DFT results

According to r²SCAN, monoclinic As1 B1 Ge14 Ni16 (Pm) has a V/N of 13.1 Å^3/atom.